Computed values

| Compound | Space group | Method | Result |
|---|---|---|---|
| SnSc₂C | P6₃/mmc | r²SCAN | magnetic moment 0.00 μB per formula unit |
| RbBiCu2F8 | I422 | r2SCAN+U | net moment 0.00 μB/formula unit |
| NbFeN₂ | P6₃/mmc | r²SCAN | total spin moment 0.00 μB per formula unit |
| Rb2Pu(BO3)2 | R-3m | r²SCAN | total magnetic moment 4.00 μB/formula unit |
| BaZn3O4 | P21 | r²SCAN | total spin moment 0.00 μB per formula unit |
| Cr₂MnLi₂F₁₀ | P4₂nm | r2SCAN+U | net magnetic moment 0.00 μB/formula unit |
| VZnN₂ | Pna2₁ | r²SCAN | magnetic moment per formula unit 1.0 μB |
| α-PbO2 | Pbcn | r2SCAN+rVV10 | total magnetic moment 0.00 μB per formula unit |